[PET-OMat-S (machine-learned potential)] AuUP₂ in I4/mmm, No. 139: stiffness matrix element C11 = 81.79 GPa, stiffness matrix element C12 = 199.9 GPa, stiffness matrix element C13 = 85.78 GPa, stiffness matrix element C33 = 141.0 GPa, stiffness matrix element C44 = 0.57 GPa
[PET-OMAD-S (machine-learned potential)] Mo₂TiCN₂ in I4mm, No. 107: stiffness matrix element C11 = 462.9 GPa, stiffness matrix element C12 = 295.3 GPa, stiffness matrix element C13 = 206.8 GPa, stiffness matrix element C33 = 251.2 GPa, stiffness matrix element C44 = -195.6 GPa
[DFT-PBEsol] Cu₂ZnSrAs₂ in P3̄m1, No. 164 (remark: doubtful: the cell is unstable against strain in DFT): stiffness matrix element C11 = 153.2 GPa, stiffness matrix element C12 = 77.43 GPa, stiffness matrix element C13 = 38.52 GPa, stiffness matrix element C33 = 120.0 GPa, stiffness matrix element C44 = -59.04 GPa